Calculated properties

[Tersoff (force field)] 6H-SiC (P63mc): conventional cell volume = 117.6 Å³, number of atoms in the cell = 12, volume per atom = 9.797 Å³
[PBE+D3(BJ)] vulcanite (CuTe) (Pmmn): volume of the unit cell = 85.35 Å³, number of formula units Z = 2
[LDA] SnGe2Si3N8 (C2/m): volume of the conventional unit cell (28 atoms) = 269.2 Å³, volume per atom = 9.613 Å³
[PBEsol] CuMoO4-III (P-1) (remark: not the ground state): unit-cell volume (Z = 2) = 131.8 Å³, volume per atom = 10.99 Å³